Crystal & Symmetry & System & Functional & Result \\
\hline
SnZnSe2 & R3m & two-dimensional crystal, 2 layers & PBE+D3(BJ) & cleaving energy 0.41 J m-2 \\
ordered Cs0.5Rb0.5SrBr3 & R32 & - & r2SCAN & ρ_calc 3.56 g/cm³; E_compound − E_competing phases 20 meV/atom; cohesive energy of the solid 3.56 eV atom⁻¹ \\
HgAs2 & P63/mmc & - & HSE06+D3 & computed energy band gap 0.00 eV \\
Zn2AuGe & F-43m & - & PBEsol & ΔEf 0.13 eV atom⁻¹ \\
ordered Cd0.75Zn0.25Te & Cm & -1.5% biaxial strain in the (001) plane & HSE06@PBE & computed minimum direct energy gap 1.454 eV \\
Li3MgTaO5 & P-1 & - & r2SCAN & ΔEf -2.76 eV atom⁻¹ \\
thorium disulfide & Fm-3m & - & r2SCAN, quasi-harmonic to first order & mean linear thermal expansion coefficient at 300 K from r2SCAN 9.5 ×10⁻⁶ K⁻¹; mean αL (r²SCAN, 300–1000 K) 10.0 ×10⁻⁶ K⁻¹; average Grüneisen parameter at 300 K (r2SCAN) 1.72 \\
Bi4Re2O13 & P-1 & - & DD-r2SCANH with spin-orbit coupling & Eg^dir − Eg (DD-r2SCANH) 0.05 eV \\
Tl2CrVCl6 & C2 & - & r2SCAN & ρ_calc 4.71 g/cm³; E_compound − E_competing phases 2 meV/atom; cohesive energy of the solid 3.44 eV atom⁻¹ \\
TiWO5 & Pmn21 & (100)-oriented surface, 3.8 Å film & LDA & surface EA 4.57 eV \\
PtInAl & R-3m & - & r2SCAN & flat-surface absorptance averaged over the solar spectrum 22 %; localized surface plasmon resonance quality factor −ε1/ε2 at 633 nm 3.05; power reflection coefficient at 633 nm 86 %; T_vis (daylight, 10 nm thick film) 56 %; variation of reflectance R with polarisation at 633 nm 2 points; median-to-maximum ratio of the plasma frequencies along the three principal axes 1 \\
Hg3Ta2O2F8 & P1 & gap: HSE06, wavelength: 589, thickness: 500 & r2SCAN with spin-orbit coupling, by independent particles and with the shift to HSE06's gap, at 589 nm & refractive index n at 589 nm with SOC (below the direct band gap) 2.62; birefringence at 589 nm (if below the direct band gap, with SOC) 1.86 \\
LiSn3 & I4/mmm & - & r2SCAN & V/N 24.6 Å^3/atom \\
CuInSi2As4 & I-4 & temperature: 300 & self-consistent phonons (a learned potential corrected by r2SCAN, on DFT's structure as the potential relaxed it when warm) & minimum static SCPH frequency in the supercell at 300 K with a machine-learned potential corrected to r2SCAN 43 cm⁻¹; lowest cell-doubling ω_static (SCPH, 300 K, r2SCAN-corrected MLP) 56 cm⁻¹; static-limit frequency of the softest q = 0 optical phonon at 300 K from SCPH with a machine-learned force field corrected to r²SCAN 69 cm⁻¹; lowest optical phonon frequency at q = 0 in the static limit, if the mode is polar, at 300 K from SCPH with a machine-learned potential corrected to r2SCAN 69 cm⁻¹; vibrational anharmonicity σ at 300 K calculated by SCPH with an r2SCAN-corrected machine-learning force field 0.20; SCPH volume V at T = 300 K with an interatomic potential corrected to the r2SCAN level 22.42 Å^3/atom \\
AgCrTeO6 & P312 & - & PBE & ρ_calc 5.54 g/cm³; E_compound − E_competing phases 118 meV/atom; cohesive energy of the solid 4.12 eV atom⁻¹; D(EF) 0.22 per eV per atom \\
CuCoMnF6 & P42nm & - & r2SCAN+U & ρ_calc 4.51 g/cm³; E_compound − E_competing phases 19 meV/atom \\